DFT results

Calculations on Sr2ReO3N in Cmcm with r2SCAN meta-GGA yield a states at the Fermi level of 0.29 per eV per atom. With r2SCAN meta-GGA, we obtain for CaCr2S4 in Imma a Curie temperature of 134 K, a mean field temperature of 249 K, a Curie Weiss temperature of 249 K, a magnon bandwidth of 69 meV, a spin wave stiffness of 48 meV Å² and an exchange stiffness of 0.84 pJ/m. With r2SCAN meta-GGA, we obtain for Eu3(BH4)3(BO3) in Cmc21 a formation energy of -1.1 eV per atom. Calculations on CaScRuO6 in P-31c with r2SCAN meta-GGA yield a mean on site force constant (Ca) of 97 N/m, a mean on site force constant (Sc) of 199 N/m, a mean on site force constant (Ru) of 602 N/m and a mean on site force constant (O) of 186 N/m.